Computed values

crystal; symmetry; case; theory; enthalpy of formation [eV atom⁻¹]
Fe14IrGa; Cmmm; -; DFT-r2SCAN; -0.07
InGaAs (In content 75.6%); F-43m, cubic; random-alloy phase; r²SCAN+rVV10; -0.37